First-principles data

According to r²SCAN, orthorhombic Cu3NbSe2S2 (#35) has a vibrational entropy at 50 K of 31.2 J/(mol K), a vibrational entropy at 100 K of 92.0 J/(mol K), a vibrational entropy at 200 K of 192.8 J/(mol K), a vibrational entropy at 298 K of 263.2 J/(mol K), a vibrational entropy at 600 K of 396.8 J/(mol K) and a vibrational entropy at 1000 K of 496.8 J/(mol K).

At the r²SCAN+U level, orthorhombic Mg2FeO4 (#65) shows a vibrational entropy at 50 K of 2.1 J/(mol K), a vibrational entropy at 100 K of 11.9 J/(mol K), a vibrational entropy at 200 K of 50.4 J/(mol K), a vibrational entropy at 298 K of 93.1 J/(mol K), a vibrational entropy at 600 K of 193.9 J/(mol K) and a vibrational entropy at 1000 K of 277.9 J/(mol K).

At the r²SCAN+rVV10 level, KHo2CuSe4 (Cmcm) shows a vibrational entropy at 50 K of 43.2 J/(mol K), a vibrational entropy at 100 K of 124.0 J/(mol K), a vibrational entropy at 200 K of 241.6 J/(mol K), a vibrational entropy at 298 K of 317.6 J/(mol K), a vibrational entropy at 600 K of 454.4 J/(mol K) and a vibrational entropy at 1000 K of 555.2 J/(mol K).

At the r²SCAN+rVV10 level, orthorhombic Rb2CuCl4 (#64) shows a vibrational entropy at 50 K of 47.6 J/(mol K), a vibrational entropy at 100 K of 120.4 J/(mol K), a vibrational entropy at 200 K of 222.6 J/(mol K), a vibrational entropy at 298 K of 287.7 J/(mol K), a vibrational entropy at 600 K of 407.4 J/(mol K) and a vibrational entropy at 1000 K of 496.3 J/(mol K).

According to r²SCAN, orthorhombic Gd(SO4)F (#62) has a vibrational entropy at 50 K of 12.6 J/(mol K), a vibrational entropy at 100 K of 42.7 J/(mol K), a vibrational entropy at 200 K of 98.7 J/(mol K), a vibrational entropy at 298 K of 142.1 J/(mol K), a vibrational entropy at 600 K of 238.7 J/(mol K) and a vibrational entropy at 1000 K of 320.6 J/(mol K).

At the r²SCAN level, tetragonal CsPO2N2H4 (#96) shows a vibrational entropy at 50 K of 26 J/(mol K), a vibrational entropy at 100 K of 63 J/(mol K), a vibrational entropy at 200 K of 119 J/(mol K), a vibrational entropy at 298 K of 164 J/(mol K), a vibrational entropy at 600 K of 271 J/(mol K) and a vibrational entropy at 1000 K of 368 J/(mol K).

According to r²SCAN, SrSi6 (Cmcm) has a vibrational entropy at 50 K of 12.6 J/(mol K), a vibrational entropy at 100 K of 47.6 J/(mol K), a vibrational entropy at 200 K of 119.7 J/(mol K), a vibrational entropy at 298 K of 175.7 J/(mol K), a vibrational entropy at 600 K of 289.1 J/(mol K) and a vibrational entropy at 1000 K of 375.9 J/(mol K).

At the r²SCAN+rVV10 level, tetragonal ZnIn2Se4 (#82) shows a vibrational entropy at 50 K of 43.4 J/(mol K), a vibrational entropy at 100 K of 109.2 J/(mol K), a vibrational entropy at 200 K of 207.9 J/(mol K), a vibrational entropy at 298 K of 273.0 J/(mol K), a vibrational entropy at 600 K of 392.0 J/(mol K) and a vibrational entropy at 1000 K of 480.9 J/(mol K).

According to r²SCAN, tetragonal Nb3Si2 (#127) has a vibrational entropy at 50 K of 5.5 J/(mol K), a vibrational entropy at 100 K of 29.5 J/(mol K), a vibrational entropy at 200 K of 81.5 J/(mol K), a vibrational entropy at 298 K of 122.5 J/(mol K), a vibrational entropy at 600 K of 203.5 J/(mol K) and a vibrational entropy at 1000 K of 266.0 J/(mol K).

According to r²SCAN, monoclinic Ag2HgGeS4 (#7) has a vibrational entropy at 50 K of 71.2 J/(mol K), a vibrational entropy at 100 K of 139.2 J/(mol K), a vibrational entropy at 200 K of 242.4 J/(mol K), a vibrational entropy at 298 K of 312.8 J/(mol K), a vibrational entropy at 600 K of 446.4 J/(mol K) and a vibrational entropy at 1000 K of 547.2 J/(mol K).

According to r²SCAN, Ba2VN3 (Cmce) has a vibrational entropy at 50 K of 19.2 J/(mol K), a vibrational entropy at 100 K of 54.0 J/(mol K), a vibrational entropy at 200 K of 112.2 J/(mol K), a vibrational entropy at 298 K of 156.6 J/(mol K), a vibrational entropy at 600 K of 248.4 J/(mol K) and a vibrational entropy at 1000 K of 321.6 J/(mol K).

According to r²SCAN+rVV10, monoclinic Tl2CO3 (#12) has a vibrational entropy at 50 K of 46.2 J/(mol K), a vibrational entropy at 100 K of 93.6 J/(mol K), a vibrational entropy at 200 K of 156.0 J/(mol K), a vibrational entropy at 298 K of 197.4 J/(mol K), a vibrational entropy at 600 K of 281.4 J/(mol K) and a vibrational entropy at 1000 K of 351.0 J/(mol K). Measurements on Tl2CO3 (C2/m) find a standard entropy of 155.2 J/(mol K) (298 K).

At the r²SCAN level, rhombohedral CaZr(BO3)2 (#148) shows a vibrational entropy at 50 K of 7 J/(mol K), a vibrational entropy at 100 K of 34 J/(mol K), a vibrational entropy at 200 K of 99 J/(mol K), a vibrational entropy at 298 K of 156 J/(mol K), a vibrational entropy at 600 K of 287 J/(mol K) and a vibrational entropy at 1000 K of 402 J/(mol K).

At the r²SCAN level, cubic Sr3B2N4 (#221) shows a vibrational entropy at 50 K of 22.5 J/(mol K), a vibrational entropy at 100 K of 71.1 J/(mol K), a vibrational entropy at 200 K of 156.6 J/(mol K), a vibrational entropy at 298 K of 218.7 J/(mol K), a vibrational entropy at 600 K of 347.4 J/(mol K) and a vibrational entropy at 1000 K of 451.8 J/(mol K).

At the r²SCAN level, hexagonal Fe6Ge2Si (#189) shows a vibrational entropy at 50 K of 16.2 J/(mol K), a vibrational entropy at 100 K of 69.3 J/(mol K), a vibrational entropy at 200 K of 173.7 J/(mol K), a vibrational entropy at 298 K of 251.1 J/(mol K), a vibrational entropy at 600 K of 399.6 J/(mol K) and a vibrational entropy at 1000 K of 512.1 J/(mol K).

According to r²SCAN, Ga2SeS2 (Imm2) has a vibrational entropy at 50 K of 18.0 J/(mol K), a vibrational entropy at 100 K of 52.0 J/(mol K), a vibrational entropy at 200 K of 111.0 J/(mol K), a vibrational entropy at 298 K of 154.0 J/(mol K), a vibrational entropy at 600 K of 236.5 J/(mol K) and a vibrational entropy at 1000 K of 299.0 J/(mol K).